VFePd<sub>4</sub> intermetallic (space group P4/mmm) by r²SCAN => slope of ln(magnetic moment) vs. ln(volume) 0.73, bulk modulus under hydrostatic loading 172 GPa